Formula & Space group & Case & Functional & Remark & Result \\
\hline
SrMgSb$_2$ & I4/mmm, No. 139 & - & r2SCAN+rVV10 & - & permittivity at 633 nm (ε1) 5.4; permittivity at 633 nm (ε2) 2.7 \\
NaNd(SO$_4$)$_2$ & P$\bar{1}$, No. 2 & - & r2SCAN shifted to the HSE06 gap & - & refractive index at 589 nm (at 17° from c) 1.64; refractive index at 589 nm (at 8° from b) 1.65; refractive index at 589 nm (at 12° from a) 1.69 \\
BaLi4Sb2 & R-3m & - & GGA-PBEsol & - & electron effective mass 0.37 m_e \\
Hf$_5$Mn$_4$Fe (110) & P4/mmm, No. 123 & t$_{film}$ = 8.8 Å & r2SCAN meta-GGA & - & computed band gap 0.00 eV \\
CaMgYZn & F$\bar{4}$3m, No. 216 & - & GGA-PBEsol & - & density of states within about 0.4 eV of the Fermi level 0.747 states/eV per atom \\
SrCa$_2$Tl$_2$As$_4$ & C2/m, No. 12 & in the SrCa$_2$In$_2$As$_4$ lattice & GGA-PBEsol & without LO-TO splitting & highest zone-center phonon 208 cm-1 \\
Gd$_2$GeI$_2$ & P$\bar{3}$m1, No. 164 & - & r2SCAN+rVV10 & may be too low, without LO-TO splitting & highest phonon frequency 206 cm-1 \\
KPuV2O8 & C2/m & - & r2SCAN+U & - & site moments (Pu) 2.75 μB \\
CdHg$_2$Zn$_2$Se$_5$ & I$\bar{4}$m2, No. 119 & ε$_{biax}$ = -2% in the (001) plane & GGA-PBEsol & - & lowest optical phonon at the zone centre (negative if imaginary) 20.46 cm⁻¹ \\
Mg$_2$CdHg$_4$Se$_7$ & R3m, No. 160 & - & r2SCAN meta-GGA & - & density 6.310 g/cm³; mean distance to the nearest neighbour 2.631 Å; lattice constant a 4.328 Å; lattice constant c 73.79 Å; mean distance from the Se site to its 4 nearest neighbours 2.646 Å \\
cubic ZrO$_2$(110)/orthorhombic LaYO$_3$(001) stack & - & - & r2SCAN+rVV10 & - & work of separation 2.50 J/m²; shortest distance across 2.07 Å \\
TiSnTe$_3$ & Pnma, No. 62 & - & r2SCAN+rVV10 & - & volume 30.3 Å³/atom \\
amorphous germanium-tellurium-selenium (46 at.% Ge, 5 at.% Te and 49 at.% Se) & - & - & r2SCAN+rVV10 & a learned potential made the glass; its conductivities tend to be high & Cahill-Pohl minimum thermal conductivity at 300 K 0.34 W/(m K); Cahill-Pohl minimum thermal conductivity at high temperature 0.35 W/(m K); longitudinal speed of sound 2.70 km/s; transverse speed of sound 1.49 km/s \\
Ac$_2$N$_2$Se & C2/c, No. 15 & - & r2SCAN meta-GGA & - & mean Bader charge (Ac) 1.95 e; mean Bader charge (N) -1.24 e; mean Bader charge (Se) -1.42 e \\
rhombohedral Bi & R-3m & - & r2SCAN+SOC & The undoped crystal's own electrons and holes change the coefficient by 10 μV/K or more up to 10¹⁹ per cm³ at 300 K, up to 10²⁰ at 600 K and up to 10²⁰ at 900 K, and the second set's often at heavier doping and lower temperature too. Those values, of which some even have their sign reversed, hang on the overlap, and on giving electrons and holes the same relaxation time. r2SCAN can close a real gap. HSE06 gives these bands no gap & undoped Seebeck coefficient (300 K) -78 μV/K; undoped Seebeck coefficient (600 K) -33 μV/K; undoped Seebeck coefficient (900 K) -12 μV/K \\
CrB & Cmcm, No. 63 & - & vdW-DF3-opt2 & - & magnetic moment 0.00 μB/atom \\
BeCN$_2$ & I$\bar{4}$2d, No. 122 & - & r2SCAN meta-GGA & - & shear modulus 55.3 GPa; Young's modulus 143 GPa; Poisson ratio 0.29; density 2.16 g/cm³; hydrostatic bulk modulus 89.1 GPa; universal anisotropy index 1.3 \\
Na$_2$TlCrBr$_6$ & R3, No. 146 & - & r2SCAN+U+rVV10 & - & hole mass (in the ab plane) 2.8 m_e; hole mass (along c) 4.1 m_e \\
Ca$_2$LaNi$_8$Pt & R$\bar{3}$m, No. 166 & - & r2SCAN meta-GGA & - & sizes of spin moments (with spin-orbit coupling, Ni) 0.39 μB; net spin moment (with spin-orbit coupling) 2.45 μB per formula unit \\
V$_2$WC$_2$ & R3m, No. 160 & - & HSE06 hybrid DFT & - & formation energy -0.44 eV/atom \\
Y2TiIr3Si4 & P-4m2 & - & r2SCAN meta-GGA & - & interband ε2 (3 eV) 11; interband ε2 (5 eV) 7.7 \\
iridium(IV) iodide & C2/m, monoclinic & - & r2SCAN+rVV10 & - & hole mass (at 16° from c) 0.72 m_e; hole mass (at 16° from the normal to the bc plane) 1.3 m_e; hole mass (along b) 1.3 m_e \\
Bi16FeSn15O56 & C2/m & - & GGA-PBEsol & the magnetic order is undecided & largest atomic moment 2.91 μB; magnetisation 0.04 T \\
BaMnIrP$_2$ & I$\bar{4}$m2, No. 119 & - & r2SCAN meta-GGA & - & plasma frequency 1.66 eV; rms Fermi velocity 2.81 ×10⁵ m/s; resistivity times mean free path 55.3 ×10⁻¹⁶ Ω m²; lowest plasma frequency 1.60 eV; highest plasma frequency 1.70 eV; resistivity times mean free path along best axis 47.9 ×10⁻¹⁶ Ω m² \\
Mo$_{0.75}$W$_{0.25}$S$_2$/SnSe$_2$ vdW heterojunction & - & - & r2SCAN+rVV10 & - & binding energy 15.1 meV/Å²; spacing 3.45 Å; interface dipole 0.0275 eV \\
Ca$_4$In$_2$N & I4$_1$/amd, No. 141 & - & r2SCAN+SOC & The undoped crystal's own electrons and holes change the coefficient by 10 μV/K or more up to 10²⁰ per cm³ at 300 K, up to 10²¹ at 600 K and up to 10²¹ at 900 K, and the second set's often at heavier doping and lower temperature too. Those values hang on the overlap, and on giving electrons and holes the same relaxation time. r2SCAN can close a real gap. HSE06 gives these bands no gap & undoped Seebeck coefficient (a, 300 K) 14 μV/K; undoped Seebeck coefficient (a, 600 K) 24 μV/K; undoped Seebeck coefficient (a, 900 K) 31 μV/K; undoped Seebeck coefficient (c, 300 K) -4 μV/K; undoped Seebeck coefficient (c, 600 K) 9 μV/K; undoped Seebeck coefficient (c, 900 K) 22 μV/K \\
Mg$_5$In$_2$Si$_2$ & Cmce, No. 64 & - & r2SCAN meta-GGA & - & states at the Fermi level 0.27 per eV per atom \\
CdSiAsP & I212121 & As on Si's site & r2SCAN with HSE06 band edges & - & transition level above valence band (+1/0) 1.24 eV; transition level below conduction band (+1/0) 0.61 eV; transition level above valence band (0/-1) 1.54 eV; transition level below conduction band (0/-1) 0.31 eV \\
PuCoSn & P-62m & - & r2SCAN meta-GGA & - & states at Fermi level with spin-orbit coupling 0.85 per eV per atom \\
Ca$_2$MnZrO$_6$ & P2$_1$/c, No. 14 & - & r2SCAN+U & - & elastic constant (C46) 4.6 GPa \\
MgZrN$_2$ & R$\bar{3}$m, No. 166 & -3% equibiaxial strain in (0001), other strain components zero & r2SCAN+rVV10 & - & computed smallest direct gap 2.162 eV \\
YInSeS & R3m, No. 160 & 300 K & r2SCAN+rVV10 & - & median speed (heat carriers along the best direction) 1.5 km/s; median lifetime (heat carriers along the best direction) 2.1 ps \\